Computed values

Nd3FeGaS7 [P63] by r2SCAN → nearest neighbours (Ga–S) 2.24 Å, nearest neighbours (Fe–S) 2.50 Å, nearest neighbours (Nd–S) 2.85 Å
NiCo5Fe2 [I4/mmm, #139] by r2SCAN → nearest neighbours (Co–Co) 2.49 Å, nearest neighbours (Fe–Co) 2.49 Å, nearest neighbours (Fe–Ni) 2.49 Å